LiMgGa in Pnma, nonmagnetic calculation; r2SCAN; energy of formation: -0.22 eV per atom